Crystal	Symmetry	System	observed	Functional	Remark	Result
TiNbN2	P4/mmm	under biaxial strain of +0.8% in the (001) plane	-	PET-MAD-S 1.6 (machine-learned potential)	-	cell volume per atom 10 Å3/atom
Cu6SnWSe8	F-43m	-	-	r²SCAN	-	pressure coefficient dω/dp of the highest optical phonon 0.6 cm-1/GPa; mode gamma of the highest-energy phonon 0.11; minimum mode Grüneisen parameter for frequencies at or above 50 cm-1 -1.0; modulus of volume elasticity 53 GPa
Zr5PdZn4	P4/mmm	-	-	r²SCAN	-	real dielectric function ε1(633 nm) 1.8; imaginary part of the dielectric function at 633 nm 24
Ru2AgP3	Pm	-	-	r2SCAN+rVV10	the magnetic order is undecided	site magnetic moment (max.) 0.22 μB; μ_0M_s 0.00 T; absolute spin polarisation at the Fermi level 1 %; energy of the lowest non-ferromagnetic order relative to the ferromagnetic state 0.0 meV per magnetic atom
Sr10Mg4FeMo5O30	P-1	-	-	HSE	-	largest magnitude of the magnetisation integrated over one Fe-centred atomic sphere 3.54 μB
Ta3W4	I4/mmm	-	-	r²SCAN	-	volume-specific absorption cross-section σ_abs/V of a small sphere in H₂O (400–700 nm) 12 μm²/μm³; volume-specific absorption cross-section σ_abs/V of a small sphere in H₂O (700–1350 nm) 4.6 μm²/μm³
MgTl2Se4	R-3m	-	-	PET-OMAD-S+D3(BJ) (machine-learned potential)	-	lowest zone-centre optic mode frequency (negative when imaginary) 21.53 1/cm
Y4TiO4Se4	C2/m	p-type carriers	-	HSE06 + SOC	-	Seebeck coefficient at 900 K and a carrier concentration of 1e+18 cm⁻³ 649 uV/K; Seebeck coefficient at 900 K and a carrier concentration of 1e+19 cm⁻³ 530 uV/K; Seebeck coefficient at 900 K and a carrier concentration of 1e+20 cm⁻³ 336 uV/K; Seebeck coefficient at 900 K and a carrier concentration of 1e+21 cm⁻³ 160 uV/K
RbCdAlF6	Imma	-	-	r²SCAN	-	calculated minimum direct band gap 5.36 eV
LaAg(SeO4)2(001) surface	P-1	outermost layer O, subsurface O and O	-	r²SCAN	-	outward shift δz of outer O atoms with respect to mid-slab -0.24 Å
ZnIn2SnO6	R3	O diffusion via vacancies, ion charge: -2, path: the easiest	-	HSE06 on a learned potential's paths	-	migration energy 1.17 eV
PbTi3O7	P21/m	In substituting for Ti (site 3 of 3), 1 in 12	-	SevenNet-l3i5+D3(BJ) (machine-learned potential)	-	substitution energy 5.4 eV
fluorite-type NiSi2(311) surface	-	9.8 Å thin film	NiSi2 (Fm-3m): work function 5.03 eV	r²SCAN	-	E_vac − EF 5.1 eV
Ba2TaVO6	I4/mmm	-	-	r2SCAN + SOC	-	local orbital moment on V for spin quantisation along the c axis 0.000 μB; orbital contribution to the V magnetic moment with spins oriented along the a axis -0.061 μB
AuIn3Sn	C2/m	-	-	r²SCAN	-	imaginary part of the dielectric constant due to interband transitions at 3 eV 9.3; imaginary part of the dielectric constant due to interband transitions at 5 eV 2.3
K4La3CeS8	R-3m	-	-	r2SCAN+rVV10	-	electron effective mass mn* (density of states) 1.5 mₑ; effective conduction band density of states (300 K) 4.4e+19 cm⁻³; spacing of the two lowest conduction bands in the spin channel of the CBM 0.00 eV; opposite-spin CB edge relative to the overall CB minimum 0.05 eV; hole density-of-states effective mass 17 mₑ; effective density of states in the valence band at 300 K 1.7e+21 cm⁻³